| Formula | Symmetry | Theory | Result |
|---|---|---|---|
| ZrMo5N6 | C2/m | r²SCAN | cell volume (Z = 2) 249.0 Å³ |
| trigonal ordered Mg0.5Zn0.5S | P3m1, trigonal | DFT-LDA | cell volume (4 atoms) 82.02 Å³ |
| Ba2TiOS3 | Immm | r²SCAN | cell volume (14 atoms) 316.5 Å³ |
| trigonal GaAl3B2As6 | P3m1, trigonal | r²SCAN | cell volume 237.4 Å³; number of atoms in the cell 12 |
| orthorhombic Ca2Pt5AuAl4 | Cmmm, orthorhombic | r2SCAN-L | cell volume 435.7 Å³; number of formula units Z 2 |
| monoclinic KCr15S24 | P2/m, monoclinic | r²SCAN | cell volume (Z = 1) 819.6 Å³ |
| monoclinic SrPd2Pb2 | C2/m, monoclinic | r²SCAN | cell volume 256.6 Å³; number of atoms in the cell 10 |
| TiGaAl2 | I4/mmm | r²SCAN | cell volume (8 atoms) 124.9 Å³ |
| hexagonal MoOs4B5 | P-6m2, hexagonal | r²SCAN | cell volume (10 atoms) 104.8 Å³ |
| tetragonal RbKMg2Sb2 | P4mm, tetragonal | WC | cell volume 196.0 Å³; number of formula units Z 1 |
| Nb4Pd3Se12 | C2/m | r2SCAN+rVV10 | cell volume 840.6 Å³; number of formula units Z 2 |
| inverse perovskite Sc3AlN | - | r²SCAN | cell volume 85.40 Å³; number of atoms in the cell 5 |